Lu2WO6 (space group P212121), F on O's site, site 4a at 0.09 0.84 0.03, in the growth that favours it most by r2SCAN with HSE06 band edges (remark: further charges may be stable) → formation energy (E_F = E_g/2) -0.59 eV
Zn8Se7S (space group F-43m), Li on Zn's site, site 16e at 0.62 0.62 0.62, in the growth that favours it most by r2SCAN with HSE06 band edges → formation energy (E_F = E_g/2) -0.12 eV
delafossite silver aluminate (space group R-3m, no. 166), point defect v_O, host decomposition products as atomic reservoirs by r2SCAN with HSE06 band edges (remark: further charges may be stable) → formation energy (E_F = E_g/2) 3.80 eV
arsenic pentoxide (As2O5) (space group P2_12_12_1, no. 19), point defect Mn_As, Wyckoff 4a, (x, y, z) = (0.12, 0.03, 0.28), μ_i fixed by the compound's decomposition products by r2SCAN with HSE06 band edges → formation energy (E_F = E_g/2) 2.20 eV
kesterite AgCuZnSnSe4, point defect Sb_Sn, growth conditions giving the lowest defect formation energy by r2SCAN+rVV10 with HSE06 band edges → formation energy (E_F = E_g/2) 0.69 eV
CuInTe2 (space group I-42d), Cu vacancy, in the growth that favours it most by r2SCAN+rVV10 with HSE06 band edges → formation energy (E_F = E_g/2) -0.12 eV
As3 Ca4 (space group Pbam, no. 55), point defect O_As, 4g (0.14, 0.86, 0), in the defect's most favourable growth limit by r2SCAN+rVV10 with HSE06 band edges (remark: further charges may be stable) → formation energy (E_F = E_g/2) 1.97 eV
Cu2GaAlSe4 (space group I-42m), F on Se's site, in the growth that favours it most by r2SCAN with HSE06 band edges → formation energy (E_F = E_g/2) 2.19 eV